Compound, Space group, System, Method, Result
Pd3Zn2O8, C2/m, -, PBEsol, V/N 11.2 A^3/atom
InZnAsTe, "R3m, no. 160", temperature: 300, Boltzmann equation in r2SCAN+rVV10, "average κ_lat (r2SCAN+vdW, 300 K) 12.4 W m⁻¹ K⁻¹; r2SCAN BTE phonon thermal conductivity κph in the direction of poorest heat conduction at 300 K 10.93 W m⁻¹ K⁻¹; anisotropy factor κ_lat(max)/κ_lat(min) at T = 300 K from the BTE with the r2SCAN meta-GGA 1.20; mean phonon Γ/ω at 300 K (r2SCAN BTE) 1.56 %; relative coherence contribution to the lattice thermal conductivity at 300 K (BTE, r2SCAN) 0.56 %"
YMoN3, P21/m, -, r2SCAN, electron Fröhlich coupling constant 1.18; conduction-band polaron binding energy 89 meV; electron polaron mass 1.2 m_0; hole–LO-phonon Fröhlich coupling αh 1.24; polaronic binding energy of a hole 93 meV; average LO phonon energy 74 meV
Mn4NbMg, "F-43m, no. 216", -, r2SCAN, Nb 4d PDOS at EF (states/eV/Nb atom) 0.63; Mn 3d PDOS at EF (states/eV/Mn atom) 0.53
Bi2Sc2Rb2S, "I4/mmm, no. 139", -, PET-OMat-S (machine-learned potential), GH 14.64 GPa; polycrystalline Young's modulus (Hill) 36.32 GPa; elastic stiffness coefficient c11 82.71 GPa; elastic stiffness coefficient c12 20.80 GPa; elastic stiffness coefficient c13 5.75 GPa; elastic stiffness coefficient c33 23.43 GPa
bilayer CuTe, -, -, r2SCAN+rVV10, interlayer normal stiffness 46.2 GPa/nm; shear stiffness 20.6 GPa/nm; interlayer gap measured between outermost atom centers 3.282 angstrom
ZnPt3Fe2, "P4/mmm, no. 123", -, r2SCAN, ΔEf -0.43 eV atom⁻¹
ruthenium tetracarbonyl (RuC4O4), "Ibam, no. 72", -, r2SCAN+rVV10 shifted to the HSE06 gap, photon energy at which the direct absorption coefficient reaches 1 μm⁻¹ 3.46 eV; theoretical absorption threshold measured from the band-gap energy 0.35 eV; photon energy at which the direct absorption coefficient reaches 10 μm⁻¹ 3.49 eV; direct absorption coefficient at 589 nm 0.00 per μm; ideal solar cell efficiency for a 0.5 μm thick absorber with direct absorption only 1.4 %
Cu2Y2O2TeSe, "P4mm, no. 99", -, HSE06 with spin–orbit coupling, intrinsic σ/τ along the a axis at 900 K 6.7e-05 ×10¹⁸ per Ω m s; undoped conductivity σ along lattice vector c divided by scattering time τ at 900 K 1.8e-05 ×10¹⁸ per Ω m s
Pt3NiSc2Si4, "P-4m2, no. 115", -, r2SCAN, D(EF) 0.46 per eV per atom
CuZn3InS5, P1, "In on Zn's site, site 1a at 0.0 0.2 0.4, in the growth that favours it most", r2SCAN with HSE06 band edges, ΔHf (EF = E_VBM + Eg/2) 0.07 eV
W3Se2S4, P3m1, -, HSE06 with spin–orbit coupling, "Seebeck coefficient S (undoped, DOS scattering, 600 K) 233 μV K⁻¹; Seebeck coefficient S (undoped, DOS scattering, 900 K) 168 μV K⁻¹"